Calculated properties

| crystal | symmetry | functional | result | lab value |
|---|---|---|---|---|
| orthorhombic mercury gallium telluride (HgGa₂Te₄) | #36 | r2SCAN | crystallographic density D_x 6.15 g/cc; cohesive energy (E_coh) 2.53 eV/atom | HgGa2Te4 (defect chalcopyrite or defect stannite): density = 6.42 g/cm³ (298 K) |
| RbTiO2 | I-42d | r2SCAN | crystallographic density D_x 3.97 g/cc; cohesive energy (E_coh) 5.28 eV/atom; density of states at the Fermi energy 0.271 per eV per atom | - |